Task: estimate the r²SCAN result for the nickel indium tin sulfide Ni3InSnS2 (R-3m).
Answer: dip position in the reflection spectrum 460 nm and reflectivity at the bottom of the spectral dip 37 %

Task: estimate the r²SCAN result for the Sr-Au-Sn compound SrAu2Sn2 (C2/m).
Answer: dip position in the reflection spectrum 540 nm and reflectivity at the bottom of the spectral dip 46 %

Task: estimate the r²SCAN result for the Hf-Ti-Mn compound HfTi3Mn2 (P4/mmm).
Answer: dip position in the reflection spectrum 530 nm and reflectivity at the bottom of the spectral dip 42 %

Q: What does r²SCAN give for Nb5Si3 (P63/mcm)?
A: The dip position in the reflection spectrum is 450 nm and the reflectivity at the bottom of the spectral dip is 49 %.

Task: estimate the r²SCAN result for the scandium rhodium antimonide Sc4Rh7Sb6 (Im-3m).
Answer: dip position in the reflection spectrum 470 nm and reflectivity at the bottom of the spectral dip 44 %

Task: estimate the r²SCAN result for the Ti-Ni-Rh compound Ti2Ni2Rh (P4/mbm).
Answer: dip position in the reflection spectrum 650 nm and reflectivity at the bottom of the spectral dip 51 %

Task: estimate the r²SCAN result for Ba2CuAg (Amm2).
Answer: dip position in the reflection spectrum 450 nm and reflectivity at the bottom of the spectral dip 39 %

Q: What does r²SCAN give for the Y-Ti-Ir compound Y2TiIr3 (P63/mmc)?
A: The dip position in the reflection spectrum is 400 nm and the reflectivity at the bottom of the spectral dip is 50 %.

Q: What does r2SCAN+rVV10 give for the lithium bismuth tin selenide LiBiSn2Se4 (P2/m)?
A: The dip position in the reflection spectrum is 490 nm and the reflectivity at the bottom of the spectral dip is 50 %.

Task: estimate the r²SCAN result for the scandium niobium nitride Sc3NbN4 (Cmmm).
Answer: dip position in the reflection spectrum 530 nm and reflectivity at the bottom of the spectral dip 12 %

Q: What does r²SCAN give for NiAs-type CrSb (P63/mmc)?
A: The dip position in the reflection spectrum is 440 nm and the reflectivity at the bottom of the spectral dip is 47 %.

Task: estimate the r²SCAN result for ε-Cu3Sn (Pmmn).
Answer: dip position in the reflection spectrum 670 nm and reflectivity at the bottom of the spectral dip 46 %

Q: What does r²SCAN give for the Ti-V-Ga compound TiV4Ga (Cmmm)?
A: The dip position in the reflection spectrum is 570 nm and the reflectivity at the bottom of the spectral dip is 49 %.

Task: estimate the r²SCAN result for the calcium gold arsenide Ca6Au5As (Immm).
Answer: dip position in the reflection spectrum 440 nm and reflectivity at the bottom of the spectral dip 44 %

Q: What does r²SCAN give for YSc4 (I4/mmm)?
A: The dip position in the reflection spectrum is 410 nm and the reflectivity at the bottom of the spectral dip is 42 %.

Q: What does r²SCAN give for the strontium gold zinc silicide Sr2Au6ZnSi (R-3m)?
A: The dip position in the reflection spectrum is 490 nm and the reflectivity at the bottom of the spectral dip is 50 %.

Q: What does r²SCAN give for the Y-Pd-Au-Al compound Y2Pd3AuAl4 (P-4m2)?
A: The dip position in the reflection spectrum is 390 nm and the reflectivity at the bottom of the spectral dip is 27 %.

Task: estimate the r²SCAN result for AuTi3N2 (P63/mmc).
Answer: dip position in the reflection spectrum 560 nm and reflectivity at the bottom of the spectral dip 56 %

Q: What does r²SCAN give for the Li-Mg compound Li7Mg (Fm-3m)?
A: The dip position in the reflection spectrum is 400 nm and the reflectivity at the bottom of the spectral dip is 58 %.

Task: estimate the r²SCAN result for the niobium oxide NbO2 (C2).
Answer: dip position in the reflection spectrum 610 nm and reflectivity at the bottom of the spectral dip 20 %

Q: What does r²SCAN give for the molybdenum phosphide Mo5P4 (I4/m)?
A: The dip position in the reflection spectrum is 460 nm and the reflectivity at the bottom of the spectral dip is 48 %.

Q: What does r²SCAN give for GdB4 (P4/mbm)?
A: The dip position in the reflection spectrum is 440 nm and the reflectivity at the bottom of the spectral dip is 29 %.

Task: estimate the r²SCAN result for ScRhPd2 (P4/mmm).
Answer: dip position in the reflection spectrum 600 nm and reflectivity at the bottom of the spectral dip 46 %

Q: What does r²SCAN give for the Ca-Mg-Al compound Ca2MgAl3 (R-3m)?
A: The dip position in the reflection spectrum is 520 nm and the reflectivity at the bottom of the spectral dip is 55 %.

Q: What does r²SCAN give for the Mg-Sn compound MgSn2 (Fddd)?
A: The dip position in the reflection spectrum is 690 nm and the reflectivity at the bottom of the spectral dip is 79 %.

Q: What does r²SCAN give for the Ni-Cu-Zn compound NiCu2Zn6 (P-3m1)?
A: The dip position in the reflection spectrum is 630 nm and the reflectivity at the bottom of the spectral dip is 56 %.

Q: What does r²SCAN give for the calcium iridium indium nitride Ca2IrInN (P4/mmm)?
A: The dip position in the reflection spectrum is 500 nm and the reflectivity at the bottom of the spectral dip is 50 %.

Task: estimate the r²SCAN result for the calcium yttrium scandium selenide Ca4Y3ScSe8 (R-3m).
Answer: dip position in the reflection spectrum 540 nm and reflectivity at the bottom of the spectral dip 6 %

Q: What does r²SCAN give for the La-Pt-Zn compound La2Pt3Zn2 (Cmcm)?
A: The dip position in the reflection spectrum is 510 nm and the reflectivity at the bottom of the spectral dip is 45 %.

Task: estimate the r2SCAN+rVV10 result for Y2MnFeCl2 (P3m1).
Answer: dip position in the reflection spectrum 410 nm and reflectivity at the bottom of the spectral dip 29 %

Q: What does r²SCAN give for the strontium scandium sulfide Sr2ScS3 (P-3m1)?
A: The dip position in the reflection spectrum is 580 nm and the reflectivity at the bottom of the spectral dip is 3 %.

Q: What does r²SCAN give for Y4Mg2C (Cmmm)?
A: The dip position in the reflection spectrum is 480 nm and the reflectivity at the bottom of the spectral dip is 44 %.